First-principles data

formula; space group; theory; result
C4H12BN; P-1; r2SCAN+rVV10; "conventional cell volume (Z = 2) 258.1 Å³; volume per atom 7.170 Å³"
mullite-type Mn2PrO5; -; r2SCAN+U; conventional cell volume (Z = 4) 378.2 Å³
HfCaSb2; R-3m; PET-OMat-S (machine-learned potential); "conventional cell volume (hexagonal axes) 337.4 Å³; number of atoms in the cell 12; volume per atom 28.12 Å³"
AgHBr2; I4/mcm; r2SCAN meta-GGA; conventional cell volume (Z = 4) 330.4 Å³
GaCu2AuSc4; R-3m; r2SCAN meta-GGA; "conventional cell volume (hexagonal axes) 433.4 Å³; number of formula units Z 3"
Nb7Ba2O8Cl2; I4/mmm; r2SCAN meta-GGA; "conventional cell volume 587.9 Å³; number of formula units Z 2; volume per atom 15.47 Å³"
Ga2InAlP4; I-42m; DFT (PBE); "conventional cell volume 354.9 Å³; number of atoms in the cell 16"
YCuAl; P-62m; SevenNet-0 (machine-learned potential); "conventional cell volume (Z = 3) 172.6 Å³; volume per atom 19.17 Å³"